DFT results

FeNi (space group R-3m, No. 166) | r²SCAN | total magnetic moment per formula unit: 3.42 μB
ilmenite-type TiSnO3 (space group R-3) | HSE06+D3 | total magnetic moment per formula unit: 0.00 μB
YCr2Ge2 (space group I4/mmm) | r²SCAN | total magnetic moment per formula unit: 0.00 μB
MnFeNi6 (space group P4/mmm, No. 123) | GGA-PBE | total magnetic moment per formula unit: 9.59 μB